Calculated properties

crystal, symmetry, case, functional, remark, result
KPb2UCl8, P2/m, -, r²SCAN+U, -, volume 33.3 Å³ per atom
Ba7SnBi2O2, I4/mmm, -, r²SCAN+rVV10, -, volume 34.9 Å³ per atom
Co9MoTa2, R3m, -, r²SCAN, -, density of states within about 0.4 eV of the Fermi level 0.844 states/eV per atom
CuGaSSe, Cc, at 300 K, r²SCAN, -, median free path (heat carriers) 150 nm; median speed (heat carriers) 2.5 km/s; median lifetime (heat carriers) 58 ps
"SrSi/Si(001) Schottky junction, with segregated Pt", -, -, r²SCAN, -, interface energy 0.07 J/m²
ordered Hf0.2Zr0.8N, I4/m, -, r²SCAN, -, plasma frequency 7.65 eV; rms Fermi velocity 9.15 ×10⁵ m/s; resistivity times mean free path 8.14 ×10⁻¹⁶ Ω m²; lowest plasma frequency 7.22 eV; highest plasma frequency 8.46 eV; resistivity times mean free path along best axis 6.95 ×10⁻¹⁶ Ω m²
Cl4Cs2F2Nb, I4/mmm, -, r²SCAN+rVV10, -, energy above hull 0.0 meV/atom; cohesive energy 4.20 eV/atom; density 3.50 g/cm³
MgSb2Sn, I-42d, -, r²SCAN+rVV10, -, highest mode slope 9.7 cm-1/GPa; highest mode Gruneisen parameter 1.58; least Gruneisen parameter of modes from 50 cm-1 -1.0; bulk modulus 42 GPa
Y2AgAuO4, P-6m2, electrons, HSE06 + SOC, -, Seebeck coefficient at 900 K (doping 1e+18 per cm³) -693 μV/K; Seebeck coefficient at 900 K (doping 1e+19 per cm³) -495 μV/K; Seebeck coefficient at 900 K (doping 1e+20 per cm³) -304 μV/K; Seebeck coefficient at 900 K (doping 1e+21 per cm³) -147 μV/K
GdGa0.25V0.75O3, Pnma, random solid solution, r²SCAN+U, -, mean sizes of spin moments in atomic spheres (Gd) 6.84 μB; mean sizes of spin moments in atomic spheres (V) 1.51 μB
amorphous Si0.57Sr0.24Al0.19Ox, -, -, r²SCAN+rVV10, a learned potential made the glass, electronic dielectric constant 2.45; static dielectric constant 6.82
CoSi2/GaSb(001) Schottky junction, -, -, r²SCAN with HSE06 band edges, this method failed a lab check: a barrier's change between two contacts on one III–V crystal; this method failed a lab check: a barrier's change between two nitrides or other such compounds on Si or Ge, electron barrier 0.39 eV; hole barrier 0.15 eV
Pu2TeCl2, R-3m, -, r²SCAN+rVV10, -, layer strain when freed -0.3 %; layer spacing in the crystal 9.40 Å; shortest contact between layers 3.65 Å
cubic Tl2PtCl6(111) grown on cubic BaF2(111), -, -, r²SCAN+rVV10 with HSE06 band edges, -, valence offset (film less substrate) 1.85 eV; conduction offset (film less substrate) -4.43 eV
Cl6K2TiTl, P-1, -, r²SCAN+U+rVV10 shifted to the HSE06 gap, -, onset of direct absorption at 1 per μm 3.86 eV; theoretical onset above band gap 1.17 eV; onset of direct absorption at 10 per μm 4.66 eV; direct absorption at 589 nm 0.00 per μm; efficiency of an ideal solar cell 0.5 μm thick by direct absorption 1.3 %
Cd2S3Zn, Cm, -, Stillinger-Weber (force field), -, volume 23.0 Å³ per atom
Y2MgZr3N6, C2/m, -, r²SCAN, -, reflectance (450 nm) 18 %; reflectance (550 nm) 5 %; reflectance (633 nm) 23 %; reflectance (650 nm) 36 %
Al2GeN4Zn, I-42m, -, r²SCAN, without LO-TO splitting, top optical phonon 747 cm⁻¹
BaAsF5, P-1, -, r²SCAN, -, elastic constant (C24) 2.4 GPa; elastic constant (C25) 3.3 GPa; elastic constant (C26) -3.8 GPa; elastic constant (C34) 4.7 GPa; elastic constant (C35) -5.8 GPa; elastic constant (C36) -2.8 GPa
Cu3Y2, Cmcm, -, r²SCAN, -, elastic constant (C44) 18.1 GPa; elastic constant (C55) 20.3 GPa; elastic constant (C66) 13.8 GPa
SrAgZnGa, R3m, -, PET-OMat-S (machine-learned potential), -, bulk modulus 40 GPa
AgBeCl4Cs, P2_1/m, -, r²SCAN+rVV10, -, distance to the next valence band 0.00 eV
Mg3ScZr2, C2/m, -, r²SCAN, -, resistivity times mean free path along worst axis 26.2 ×10⁻¹⁶ Ω m²
Ba3Ca12Mg, P4/mmm, -, r²SCAN, -, resistivity times mean free path along worst axis 45.4 ×10⁻¹⁶ Ω m²